compound & symmetry & functional & result & experimental value \\
\hline
Cs2EuF6 & P-3m1 & DFT (r2SCAN) & energy above hull (E_hull) 0.0 meV/atom; atomisation energy per atom 4.11 eV/atom; density ρ 4.83 g/cm^3 & - \\
tetragonal BiSr₄AsO & #107 & r²SCAN+rVV10 & energy above hull (E_hull) 0.0 meV/atom; atomisation energy per atom 4.13 eV/atom; density ρ 5.23 g/cm^3; E_form (SOC) -1.802 eV/atom & - \\
rhombohedral LuScB₂O₆ & #148 & DFT (r2SCAN) & energy above hull (E_hull) 4 meV/atom; atomisation energy per atom 7.08 eV/atom; density ρ 5.28 g/cm^3 & - \\
orthorhombic Sb₂O₃ & #19 & DFT (r2SCAN) & energy above hull (E_hull) 33 meV/atom; atomisation energy per atom 4.09 eV/atom; density ρ 5.58 g/cm^3; E_form (SOC) -1.358 eV/atom & Sb2O3 (cubic, Fd-3m): formation enthalpy -686.2 kJ/mol, or -1.4224 eV/atom (298 K); Sb2O3 (phase not stated): cohesive energy 4.14 eV per atom (heats of formation); Sb2O3 (valentinite, Pccn): density 5.7 g/cm³ \\
Sr2MnAsO6 & I4/m & r²SCAN+U & energy above hull (E_hull) 99 meV/atom; density ρ 5.80 g/cm^3 & - \\
trigonal ZrGaLiCl₆ & #163 & r²SCAN+rVV10 & energy above hull (E_hull) 36 meV/atom; atomisation energy per atom 3.91 eV/atom; density ρ 2.76 g/cm^3 & - \\
cubic MgN₂O₆ & #205 & DFT (r2SCAN) & energy above hull (E_hull) 0.0 meV/atom; atomisation energy per atom 4.09 eV/atom; density ρ 2.29 g/cm^3 & density 2.3 g/cm³ (cubic, 298 K) \\
In3O3(PO4) & R3m & DFT (r2SCAN) & energy above hull (E_hull) 70 meV/atom; atomisation energy per atom 4.77 eV/atom; density ρ 5.29 g/cm^3 & - \\
La6Al2N & Fm-3m & DFT (r2SCAN) & energy above hull (E_hull) 80 meV/atom; atomisation energy per atom 4.48 eV/atom; density ρ 5.77 g/cm^3 & - \\
tetragonal CuTl₂CsCl₅ & #97 & r²SCAN+U+rVV10 & energy above hull (E_hull) 24 meV/atom; density ρ 5.05 g/cm^3; E_form (SOC) -1.244 eV/atom & - \\
monoclinic BiAgTl₂Br₆ & #14 & r²SCAN+rVV10 & energy above hull (E_hull) 12 meV/atom; atomisation energy per atom 2.75 eV/atom; density ρ 6.30 g/cm^3; E_form (SOC) -0.743 eV/atom & - \\
monoclinic NiLi₄GeO₆ & #5 & r²SCAN+U & energy above hull (E_hull) 0.0 meV/atom; density ρ 4.34 g/cm^3 & - \\
triclinic PdC₆N₄H₈Cl₂ & #2 & r²SCAN+rVV10 & energy above hull (E_hull) 268 meV/atom; atomisation energy per atom 4.48 eV/atom; density ρ 2.28 g/cm^3 & - \\
rhombohedral Sc₃Na₃TeS₈ & #166 & DFT (r2SCAN) & energy above hull (E_hull) 13 meV/atom; atomisation energy per atom 4.35 eV/atom; density ρ 2.99 g/cm^3; E_form (SOC) -1.598 eV/atom & - \\
monoclinic InTlNaCl₃ & #11 & r²SCAN+rVV10 & energy above hull (E_hull) 68 meV/atom; atomisation energy per atom 3.08 eV/atom; density ρ 4.57 g/cm^3; E_form (SOC) -1.376 eV/atom & - \\
triclinic C₂₆H₃₂Cl₄N₄O₂Pt & #2 & r²SCAN+rVV10 & energy above hull (E_hull) 245 meV/atom; atomisation energy per atom 4.66 eV/atom; density ρ 1.87 g/cm^3; E_form (SOC) -0.150 eV/atom & - \\